DFT results

1. Sc2Rh3Sn2 in R3m, rhombohedral: r²SCAN elastic constant C11 242 GPa, elastic constant C12 102 GPa, elastic constant C13 93.8 GPa, elastic constant C33 226 GPa, elastic constant C44 70.5 GPa, elastic constant C14 4.9 GPa
2. Sb2O5 in C2/c: r²SCAN+SOC (remark: The undoped crystal's own electrons and holes change the coefficient by 10 μV/K or more up to 10¹⁸ per cm³ at 900 K, and the second set's often at heavier doping and lower temperature too. Those values hang on the gap, and on giving electrons and holes the same relaxation time. r2SCAN usually makes a gap too narrow. HSE06 gives these bands a gap of 2.34 eV) intrinsic Seebeck coefficient along the direction of highest electrical conductivity at 900 K -700 μV K⁻¹, thermoelectric power of the undoped crystal along its second-best conducting axis at 900 K -689 μV K⁻¹, S (undoped, third-best conducting axis, 900 K) -653 μV K⁻¹
3. tetragonal BaNi2As2: r²SCAN L* 65, CIE 1976 a* coordinate 3, b* (CIELAB color) 6, CIELAB chroma C* 7
4. InSnO3 in P-31m: HSE06 calculated direct gap Eg^dir 2.50 eV, calculated band-gap energy (incl. SOC) 2.38 eV
5. Au2AgAl in P4/mmm, tetragonal: r²SCAN N(EF) including spin-orbit coupling 0.25 per eV per atom
6. Nb2NiCu in P4/mmm, tetragonal: r²SCAN absorption cross section per unit volume of a small sphere in water from 400 to 700 nm 15 μm²/μm³, absorption cross section per unit volume of a small sphere in water from 700 to 1350 nm 3.8 μm²/μm³
7. I4/mmm Sr2TiO4(001) grown on Ibam SiS2(110), fit 2: r²SCAN+rVV10 W_sep 0.239 J/m², minimum atom–atom distance between film and substrate 3.14 Å, interface dipole potential step ΔV -0.112 eV
8. Al2SeS2 in Cc, monoclinic: r²SCAN formation energy from the elements -1.16 eV atom⁻¹
9. β-lanthanum disulfide, hole transport: r²SCAN+SOC (remark: The undoped crystal's own electrons and holes change the coefficient by 10 μV/K or more up to 10¹⁸ per cm³ at 900 K, and the second set's often at heavier doping and lower temperature too. Those values hang on the gap, and on giving electrons and holes the same relaxation time. r2SCAN usually makes a gap too narrow. HSE06 gives these bands a gap of 1.30 eV) Seebeck coefficient S at T = 900 K and doping concentration 1e+18 cm⁻³ 464 μV K⁻¹, Seebeck coefficient S at T = 900 K and doping concentration 1e+19 cm⁻³ 496 μV K⁻¹, Seebeck coefficient S at T = 900 K and doping concentration 1e+20 cm⁻³ 301 μV K⁻¹, Seebeck coefficient S at T = 900 K and doping concentration 1e+21 cm⁻³ 107 μV K⁻¹
10. CaNiP2O7 in P2_1/c, monoclinic: r²SCAN+U electron effective mass along a direction 8° from [101] 37 mₑ
11. C17H22B10 in P-1, at 1.5 GPa: r²SCAN+D3(BJ) (remark: doubtful) electron effective mass 3.63 mₑ
12. copper(I) phosphate (Cu3PO4) in I-42m, tetragonal: HSE06+SOC σ/τ at zero doping and T = 900 K 0.0061 ×10¹⁸ per Ω m s
13. Cd2Sn2Sb3P in C2, monoclinic, electron carriers: r²SCAN+SOC (remark: The undoped crystal's own electrons and holes change the coefficient by 10 μV/K or more up to 10¹⁸ per cm³ at 600 K and up to 10¹⁹ at 900 K, and the second set's often at heavier doping and lower temperature too. Those values hang on the gap, and on giving electrons and holes the same relaxation time. r2SCAN usually makes a gap too narrow. HSE06 gives these bands a gap of 0.26 eV) Seebeck coefficient S at room temperature and doping concentration 1e+18 cm⁻³ -85 μV K⁻¹, Seebeck coefficient S at room temperature and doping concentration 1e+19 cm⁻³ -42 μV K⁻¹
14. ThNF in R-3m, electrons: r²SCAN+SOC Seebeck coefficient S at room temperature and doping concentration 1e+18 cm⁻³ -649 μV K⁻¹, Seebeck coefficient S at room temperature and doping concentration 1e+19 cm⁻³ -450 μV K⁻¹, Seebeck coefficient S at room temperature and doping concentration 1e+20 cm⁻³ -252 μV K⁻¹, Seebeck coefficient S at room temperature and doping concentration 1e+21 cm⁻³ -71 μV K⁻¹
15. SrBiO2Br in Cmcm, orthorhombic, temp. 300 K: r²SCAN phononic part of the thermal conductivity 3.3 W/(m K), isotopically pure lattice thermal conductivity 3.3 W/(m K), phonon thermal conductivity for a grain size of 100 nm 2.7 W/(m K), phonon thermal diffusivity 1.9 mm²/s, constant-volume heat capacity 1.72 MJ/(m³ K), mode-heat-capacity-weighted average anharmonic linewidth as a percentage of frequency 2.3
16. SnS in Pnma: HSEsol magnetic moment per atom 0.00 μB/atom
17. NiPt2 in I41/amd: r²SCAN formation energy from the elements -0.08 eV atom⁻¹
18. Ti2Pt2S6TeSe in P1: MACE-MPA-0+D3(BJ) (machine-learned potential) Voigt–Reuss–Hill shear modulus 22.23 GPa, Young's modulus E in the Hill approximation 57.63 GPa, highest zone-center phonon frequency of the computed cell 369.9 cm-1, Poisson's ratio (Voigt–Reuss–Hill average) 0.296
19. Sc2SiSe in Cmcm, orthorhombic: r²SCAN vF (rms) 3.86 10⁵ m/s, a-axis plasma frequency 2.91 eV, plasma frequency ωp along b 2.09 eV, plasma frequency along the c axis 3.75 eV
20. Ga4SeS3 in P1, triclinic: evGW0@r²SCAN calculated band gap 2.72 eV
21. Sr5Ru2N6 in C2/c: HSE06 calculated direct gap Eg^dir 0.49 eV, calculated band-gap energy (incl. SOC) 0.34 eV, calculated Eg^dir (with SOC) 0.46 eV
22. In4SeS5 in Pmmn, orthorhombic, electron carriers: r²SCAN+SOC (remark: The undoped crystal's own electrons and holes change the coefficient by 10 μV/K or more up to 10¹⁸ per cm³ at 900 K, and the second set's often at heavier doping and lower temperature too. Those values hang on the gap, and on giving electrons and holes the same relaxation time. r2SCAN usually makes a gap too narrow. HSE06 gives these bands a gap of 1.27 eV) Seebeck coefficient S at T = 900 K and doping concentration 1e+18 cm⁻³ -377 μV K⁻¹, Seebeck coefficient S at T = 900 K and doping concentration 1e+19 cm⁻³ -210 μV K⁻¹, Seebeck coefficient S at T = 900 K and doping concentration 1e+20 cm⁻³ -78 μV K⁻¹
23. MgPt3Zn2 in P4/mmm: r²SCAN interband imaginary permittivity ε″ at 0.5 eV 16, interband imaginary permittivity ε″ at 0.75 eV 32, interband imaginary permittivity ε″ at 1 eV 18, interband imaginary permittivity ε″ at 1.25 eV 19, interband imaginary permittivity ε″ at 1.5 eV 20, interband imaginary permittivity ε″ at 2 eV 15
24. zinc-blende AlP in F-43m: r²SCAN+SOC thermoelectric power of the undoped crystal at 900 K with density-of-states scattering -891 μV K⁻¹